First-principles data

Formula & Space group & Theory & Result \\
\hline
K2LiPuCl5 & Cmc21 & r²SCAN+U & volume of the unit cell 998.6 Å³; number of formula units Z 4 \\
CsCl-type MgRh & #221 & PET-OMAD-S (machine-learned potential) & volume of the unit cell 29.25 Å³; number of formula units Z 1 \\
monoclinic Ag2 Co3 Cu1 & #12 & r2SCAN & volume of the conventional unit cell (12 atoms) 160.4 Å³ \\
GaAl4B3As8 & Cm & r2SCAN & cell volume V (32 atoms) 619.0 Å³; volume per atom 19.34 Å³ \\
hexagonal S1 Sn2 & #194 & r2SCAN & volume of the conventional unit cell (Z = 2) 146.6 Å³ \\
rhombohedral Au1 Pd2 Se6 & #148 & r²SCAN+rVV10 & cell volume (hexagonal axes, Z = 3) 543.0 Å³ \\
vanadium(IV) oxide(B) & - & HSE06 & unit cell volume (Z = 8) 270.7 Å³; volume per atom 11.28 Å³ \\
rhombohedral Al1 N2 Ti1 & #166 & r2SCAN & unit cell volume (hexagonal axes, Z = 3) 107.2 Å³ \\
Cu2PbS2Te & Imm2 & PBEsol & unit cell volume 274.3 Å³; number of formula units Z 2; volume per atom 22.86 Å³ \\
cubic Ba1 La1 Mg1 O6 Ta1 & #216 & LDA & cell volume V 500.3 Å³; number of atoms in the cell 40 \\
orthorhombic Mg6 Sc6 Ti2 Zr1 & #69 & r2SCAN & unit-cell volume (60 atoms) 1351 Å³; volume per atom 22.51 Å³ \\
cubic Cd3 Pd1 & #221 & r2SCAN & unit cell volume 74.17 Å³; number of atoms in the cell 4 \\
TiV & P4/nmm & PBEsol & cell volume V 59.05 Å³; number of atoms in the cell 4 \\
tetragonal O1 P1 Se1 & #139 & PBEsol+D3(BJ) & unit-cell volume 170.2 Å³; number of formula units Z 4 \\
monoclinic As1 Ca4 I2 P1 & #10 & r2SCAN & volume of the conventional unit cell (Z = 1) 243.0 Å³ \\
TaMo2O6 & P42/mnm & HSE06 & volume of the conventional unit cell 208.8 Å³; number of formula units Z 2 \\